DFT results

When W₂Nb₂VTaC₆ (Amm2, #38) is calculated with HSE06 hybrid DFT, the unit cell volume (Z = 2) is 249.9 Å³ and the volume per atom is 10.41 Å³.

We ran DFT (PBEsol) on Au₅ZnP (P4/mmm, #123) and found that its cell volume (7 atoms) is 118.7 Å³.

When AlAgSiTe₄ (Pc, #7) is calculated with r2SCAN meta-GGA, the conventional cell volume (Z = 2) is 445.8 Å³ and the volume per atom is 31.84 Å³.

We ran r2SCAN meta-GGA on TiSnO4 (P-421m) and found that its volume of the unit cell is 135.1 Å³ and its number of atoms in the cell is 12.

We ran PBE0 on fcc Pt and found that its cell volume is 60.96 Å³, its number of atoms in the cell is 4 and its volume per atom is 15.24 Å³.

We ran DFT (PBEsol) on Al₂PtIr (P4/mmm, #123) and found that its unit-cell volume (Z = 1) is 55.45 Å³.

When Mo₆Ta₄TiZr (C2/m, #12) is calculated with r²SCAN+SOC, the volume of the unit cell is 402.2 Å³ and the number of formula units Z is 2.

When Ba2Y3Te4F2 (P-3m1) is calculated with r²SCAN+rVV10, the conventional cell volume (11 atoms) is 312.6 Å³ and the volume per atom is 28.42 Å³.

We ran r2SCAN meta-GGA on AgPt₄ (R3̄m, #166) and found that its volume of the conventional unit cell (hexagonal axes) is 233.7 Å³ and its number of atoms in the cell is 15.

We ran r2SCAN meta-GGA on Ga₂Nb₄BC (P312, #149) and found that its cell volume V is 354.1 Å³ and its number of formula units Z is 3.

When Er₄Sb₃Se (I4/mmm, #139) is calculated with r²SCAN+rVV10, the unit cell volume is 433.0 Å³ and the number of formula units Z is 2.

We ran r2SCAN meta-GGA on SnGeSi₄ (Imm2, #44) and found that its volume of the unit cell is 272.4 Å³, its number of formula units Z is 2 and its volume per atom is 22.70 Å³.